{"compound": "Ti12In3Sb", "space_group": "Pmmm, no. 47", "method": "r2SCAN", "average QTAIM charge of Ti [e]": 0.58, "average QTAIM charge of In [e]": -1.71, "average QTAIM charge of Sb [e]": -1.81}
{"compound": "monoclinic Sr2ScSbO6", "method": "r2SCAN", "average QTAIM charge of Sr [e]": 1.63, "average QTAIM charge of Sc [e]": 2.11, "average QTAIM charge of Sb [e]": 3.07, "average QTAIM charge of O [e]": -1.41}
{"compound": "YBiO4", "space_group": "P21/c, no. 14", "method": "r2SCAN", "average QTAIM charge of Y [e]": 2.29, "average QTAIM charge of Bi [e]": 2.63, "average QTAIM charge of O [e]": -1.23}
{"compound": "Sc2IrGa5", "space_group": "I4/mmm, no. 139", "method": "r2SCAN", "average QTAIM charge of Sc [e]": 1.47, "average QTAIM charge of Ir [e]": -1.44, "average QTAIM charge of Ga [e]": -0.30}
{"compound": "La2RhPt3Sn4", "space_group": "P-4m2, no. 115", "method": "r2SCAN", "average QTAIM charge of La [e]": 1.65, "average QTAIM charge of Rh [e]": -0.79, "average QTAIM charge of Pt [e]": -1.42, "average QTAIM charge of Sn [e]": 0.44}
{"compound": "TaAgAu", "space_group": "P4/nmm, no. 129", "method": "r2SCAN", "average QTAIM charge of Ta [e]": 0.56, "average QTAIM charge of Ag [e]": 0.06, "average QTAIM charge of Au [e]": -0.62}
{"compound": "BaPd(PO4)2", "space_group": "C2/m, no. 12", "method": "r2SCAN", "average QTAIM charge of Ba [e]": 1.72, "average QTAIM charge of Pd [e]": 1.69, "average QTAIM charge of P [e]": 3.86, "average QTAIM charge of O [e]": -1.39}
{"compound": "strontium nitride fluoride (Sr2NF)", "space_group": "I41/amd, no. 141", "method": "r2SCAN", "average QTAIM charge of Sr [e]": 1.46, "average QTAIM charge of N [e]": -2.02, "average QTAIM charge of F [e]": -0.90}
{"compound": "AgAsS3", "space_group": "Pnma, no. 62", "method": "r²SCAN+rVV10", "average QTAIM charge of Ag [e]": 0.43, "average QTAIM charge of As [e]": 0.82, "average QTAIM charge of S [e]": -0.42}
{"compound": "C7H19IN2", "space_group": "P21", "method": "r²SCAN+rVV10", "average QTAIM charge of C [e]": 0.11, "average QTAIM charge of H [e]": 0.12, "average QTAIM charge of N [e]": -1.15, "average QTAIM charge of I [e]": -0.72}
{"compound": "Zr3Ir2CuAl3", "space_group": "P-62m, no. 189", "method": "r2SCAN", "average QTAIM charge of Zr [e]": 1.65, "average QTAIM charge of Ir [e]": -2.98, "average QTAIM charge of Cu [e]": -2.57, "average QTAIM charge of Al [e]": 1.19}
{"compound": "LaAgSb", "space_group": "P63/mmc, no. 194", "method": "r²SCAN+rVV10", "average QTAIM charge of La [e]": 1.54, "average QTAIM charge of Ag [e]": -0.52, "average QTAIM charge of Sb [e]": -1.02}